| formula | space group | theory | volume of the conventional unit cell [Å³] | number of formula units Z | volume per atom [Å³] |
|---|---|---|---|---|---|
| SiGe | Cmc2$_1$, No. 36 | PET-MAD-S 1.6 (machine-learned potential) | 171.3 | 4 | 21.41 |